First-principles data

## PdCoTi [C2/m]
r2SCAN results
shear elastic modulus: 63.4 GPa
E: 169 GPa
Poisson's ratio (μ): 0.33
density: 8.50 g cm⁻³
bulk modulus: 168 GPa
universal anisotropy index A^U: 1.1

## (C4H4N2)(C2I2F4) [P-1]
r2SCAN+rVV10 results
shear elastic modulus: 6.1 GPa
E: 15.7 GPa
Poisson's ratio (μ): 0.29
density: 2.84 g cm⁻³
bulk modulus: 10.3 GPa
universal anisotropy index A^U: 5.5